Mg3Cu2Al (Fd-3m) was studied in DFT-r2SCAN (remark: metallic, and in good metals electrons carry most of the heat), where its bulk over shear modulus equals 1.47, its longitudinal sound speed equals 6.06 km/s, its transverse sound speed equals 3.62 km/s, its mean sound speed equals 4.01 km/s, its Debye temperature equals 468 K and its minimum lattice thermal conductivity equals 1.1 W/(m K).

CaCuAgGe2 (I-4m2) was studied in DFT-r2SCAN (remark: metallic, and in good metals electrons carry most of the heat), where its bulk over shear modulus equals 2.19, its longitudinal sound speed equals 4.52 km/s, its transverse sound speed equals 2.41 km/s, its mean sound speed equals 2.69 km/s, its Debye temperature equals 301 K and its minimum lattice thermal conductivity equals 0.73 W/(m K).

Within DFT-r2SCAN, AgGaO(SO4) (C2/c) is found to have a bulk over shear modulus of 3.33, a longitudinal sound speed of 5.04 km/s, a transverse sound speed of 2.33 km/s, a mean sound speed of 2.63 km/s, a Debye temperature of 345 K and a minimum lattice thermal conductivity of 1.1 W/(m K).

Within r2SCAN+rVV10, C10H17Br2N3 (P2_1) is found to have a bulk over shear modulus of 2.02, a longitudinal sound speed of 3.44 km/s, a transverse sound speed of 1.88 km/s, a mean sound speed of 2.09 km/s, a Debye temperature of 290 K and a minimum lattice thermal conductivity of 0.87 W/(m K).

Within DFT-r2SCAN, Pd6BBi2 (Fm-3m) (remark: metallic, and in good metals electrons carry most of the heat) is found to have a bulk over shear modulus of 6.75, a longitudinal sound speed of 3.64 km/s, a transverse sound speed of 1.28 km/s, a mean sound speed of 1.46 km/s, a Debye temperature of 170 K and a minimum lattice thermal conductivity of 0.53 W/(m K).

Within DFT-r2SCAN, CuCd(AsO4)(OH) (Pnma) is found to have a bulk over shear modulus of 2.53, a longitudinal sound speed of 5.21 km/s, a transverse sound speed of 2.65 km/s, a mean sound speed of 2.97 km/s, a Debye temperature of 397 K and a minimum lattice thermal conductivity of 1.2 W/(m K).

CrMn5Fe2 (I4/mmm) was studied in DFT-r2SCAN (remark: metallic, and in good metals electrons carry most of the heat), where its bulk over shear modulus equals 1.53, its longitudinal sound speed equals 5.43 km/s, its transverse sound speed equals 3.21 km/s, its mean sound speed equals 3.56 km/s, its Debye temperature equals 448 K and its minimum lattice thermal conductivity equals 1.2 W/(m K).

MgFeRh2C (P4/mmm) was studied in DFT-r2SCAN (remark: metallic, and in good metals electrons carry most of the heat), where its bulk over shear modulus equals 2.24, its longitudinal sound speed equals 6.23 km/s, its transverse sound speed equals 3.30 km/s, its mean sound speed equals 3.69 km/s, its Debye temperature equals 470 K and its minimum lattice thermal conductivity equals 1.3 W/(m K).

Within r2SCAN+rVV10, Tl2Zr(BO3)2 (R-3m) is found to have a bulk over shear modulus of 2.35, a longitudinal sound speed of 4.00 km/s, a transverse sound speed of 2.09 km/s, a mean sound speed of 2.33 km/s, a Debye temperature of 289 K and a minimum lattice thermal conductivity of 0.78 W/(m K).

monoclinic barium carbonate was studied in DFT-r2SCAN, where its bulk over shear modulus equals 2.39, its longitudinal sound speed equals 4.33 km/s, its transverse sound speed equals 2.24 km/s, its mean sound speed equals 2.51 km/s, its Debye temperature equals 299 K and its minimum lattice thermal conductivity equals 0.78 W/(m K).

Ta4W3Cr (P4/mmm) was studied in DFT-r2SCAN (remark: metallic, and in good metals electrons carry most of the heat), where its bulk over shear modulus equals 2.99, its longitudinal sound speed equals 4.48 km/s, its transverse sound speed equals 2.16 km/s, its mean sound speed equals 2.42 km/s, its Debye temperature equals 284 K and its minimum lattice thermal conductivity equals 0.76 W/(m K).

Fe3Co2Rh (P4/mmm) was studied in DFT-r2SCAN (remark: metallic, and in good metals electrons carry most of the heat), where its bulk over shear modulus equals 1.94, its longitudinal sound speed equals 6.20 km/s, its transverse sound speed equals 3.42 km/s, its mean sound speed equals 3.82 km/s, its Debye temperature equals 495 K and its minimum lattice thermal conductivity equals 1.4 W/(m K).

Within r2SCAN+rVV10, C25H25BrO5 (P1) is found to have a bulk over shear modulus of 2.56, a longitudinal sound speed of 3.25 km/s, a transverse sound speed of 1.65 km/s, a mean sound speed of 1.85 km/s, a Debye temperature of 257 K and a minimum lattice thermal conductivity of 0.80 W/(m K).

Within DFT-r2SCAN, Sr2RhO3 (Immm) is found to have a bulk over shear modulus of 1.75, a longitudinal sound speed of 5.81 km/s, a transverse sound speed of 3.31 km/s, a mean sound speed of 3.68 km/s, a Debye temperature of 444 K and a minimum lattice thermal conductivity of 1.1 W/(m K).

MgGe2Te3 (Immm) was studied in r2SCAN+rVV10, where its bulk over shear modulus equals 1.45, its longitudinal sound speed equals 4.22 km/s, its transverse sound speed equals 2.53 km/s, its mean sound speed equals 2.80 km/s, its Debye temperature equals 280 K and its minimum lattice thermal conductivity equals 0.58 W/(m K).

Within DFT-r2SCAN, Sr4IrGa3 (Pmm2) (remark: metallic, and in good metals electrons carry most of the heat) is found to have a bulk over shear modulus of 1.79, a longitudinal sound speed of 3.50 km/s, a transverse sound speed of 1.98 km/s, a mean sound speed of 2.20 km/s, a Debye temperature of 212 K and a minimum lattice thermal conductivity of 0.43 W/(m K).

ZrPdCu2 (Pmmn) was studied in DFT-r2SCAN (remark: metallic, and in good metals electrons carry most of the heat), where its bulk over shear modulus equals 3.61, its longitudinal sound speed equals 4.80 km/s, its transverse sound speed equals 2.16 km/s, its mean sound speed equals 2.44 km/s, its Debye temperature equals 295 K and its minimum lattice thermal conductivity equals 0.84 W/(m K).

La2Pt6Zn (P-3m1) was studied in DFT-r2SCAN (remark: metallic, and in good metals electrons carry most of the heat), where its bulk over shear modulus equals 3.71, its longitudinal sound speed equals 3.73 km/s, its transverse sound speed equals 1.66 km/s, its mean sound speed equals 1.87 km/s, its Debye temperature equals 209 K and its minimum lattice thermal conductivity equals 0.55 W/(m K).

silver fluosilicate (C2/m) was studied in DFT-r2SCAN, where its bulk over shear modulus equals 4.43, its longitudinal sound speed equals 2.57 km/s, its transverse sound speed equals 1.07 km/s, its mean sound speed equals 1.21 km/s, its Debye temperature equals 153 K and its minimum lattice thermal conductivity equals 0.47 W/(m K).

NiSbAs (Pmn2_1) was studied in DFT-r2SCAN (remark: metallic, and in good metals electrons carry most of the heat), where its bulk over shear modulus equals 2.05, its longitudinal sound speed equals 4.86 km/s, its transverse sound speed equals 2.64 km/s, its mean sound speed equals 2.95 km/s, its Debye temperature equals 331 K and its minimum lattice thermal conductivity equals 0.80 W/(m K).

Within DFT-r2SCAN, YNi4ZnGa2 (R-3m) (remark: metallic, and in good metals electrons carry most of the heat) is found to have a bulk over shear modulus of 2.65, a longitudinal sound speed of 4.99 km/s, a transverse sound speed of 2.50 km/s, a mean sound speed of 2.80 km/s, a Debye temperature of 345 K and a minimum lattice thermal conductivity of 0.95 W/(m K).

AgSb5O13 (Cmcm) was studied in DFT-r2SCAN, where its bulk over shear modulus equals 2.36, its longitudinal sound speed equals 5.77 km/s, its transverse sound speed equals 3.00 km/s, its mean sound speed equals 3.36 km/s, its Debye temperature equals 427 K and its minimum lattice thermal conductivity equals 1.2 W/(m K).

Within DFT-r2SCAN, AgZnMn4Se8 (F-43m) (remark: metallic, and in good metals electrons carry most of the heat) is found to have a bulk over shear modulus of 3.66, a longitudinal sound speed of 4.05 km/s, a transverse sound speed of 1.81 km/s, a mean sound speed of 2.05 km/s, a Debye temperature of 218 K and a minimum lattice thermal conductivity of 0.55 W/(m K).

NdMnGe (P4/nmm) was studied in DFT-r2SCAN (remark: metallic, and in good metals electrons carry most of the heat), where its bulk over shear modulus equals 1.40, its longitudinal sound speed equals 4.62 km/s, its transverse sound speed equals 2.79 km/s, its mean sound speed equals 3.09 km/s, its Debye temperature equals 330 K and its minimum lattice thermal conductivity equals 0.73 W/(m K).

Ti3WN4 (Pm-3m) was studied in DFT-r2SCAN (remark: metallic, and in good metals electrons carry most of the heat), where its bulk over shear modulus equals 1.87, its longitudinal sound speed equals 8.16 km/s, its transverse sound speed equals 4.56 km/s, its mean sound speed equals 5.07 km/s, its Debye temperature equals 710 K and its minimum lattice thermal conductivity equals 2.1 W/(m K).

Within DFT-r2SCAN, K2Ac2Ti3O10 (I4/mmm) is found to have a bulk over shear modulus of 1.96, a longitudinal sound speed of 5.67 km/s, a transverse sound speed of 3.13 km/s, a mean sound speed of 3.48 km/s, a Debye temperature of 435 K and a minimum lattice thermal conductivity of 1.2 W/(m K).

YAgSe2 (P-42_1m) was studied in DFT-r2SCAN, where its bulk over shear modulus equals 2.08, its longitudinal sound speed equals 4.01 km/s, its transverse sound speed equals 2.17 km/s, its mean sound speed equals 2.42 km/s, its Debye temperature equals 248 K and its minimum lattice thermal conductivity equals 0.55 W/(m K).

Within DFT-r2SCAN, Mg2As2O5 (P-1) is found to have a bulk over shear modulus of 1.61, a longitudinal sound speed of 5.09 km/s, a transverse sound speed of 2.97 km/s, a mean sound speed of 3.29 km/s, a Debye temperature of 415 K and a minimum lattice thermal conductivity of 1.1 W/(m K).

Within r2SCAN+rVV10, C6O2F4 (P21/c) is found to have a bulk over shear modulus of 2.63, a longitudinal sound speed of 3.21 km/s, a transverse sound speed of 1.61 km/s, a mean sound speed of 1.81 km/s, a Debye temperature of 239 K and a minimum lattice thermal conductivity of 0.70 W/(m K).

Within DFT-r2SCAN, TlFe2Se2 (Cmcm) is found to have a bulk over shear modulus of 2.19, a longitudinal sound speed of 3.08 km/s, a transverse sound speed of 1.64 km/s, a mean sound speed of 1.84 km/s, a Debye temperature of 196 K and a minimum lattice thermal conductivity of 0.45 W/(m K).

Mg5Al (P-62m) was studied in DFT-r2SCAN (remark: metallic, and in good metals electrons carry most of the heat), where its bulk over shear modulus equals 2.44, its longitudinal sound speed equals 5.97 km/s, its transverse sound speed equals 3.07 km/s, its mean sound speed equals 3.44 km/s, its Debye temperature equals 369 K and its minimum lattice thermal conductivity equals 0.88 W/(m K).

Nb3VS8 (R-3m) was studied in r2SCAN+rVV10 (remark: metallic, and in good metals electrons carry most of the heat), where its bulk over shear modulus equals 1.77, its longitudinal sound speed equals 4.22 km/s, its transverse sound speed equals 2.40 km/s, its mean sound speed equals 2.67 km/s, its Debye temperature equals 293 K and its minimum lattice thermal conductivity equals 0.69 W/(m K).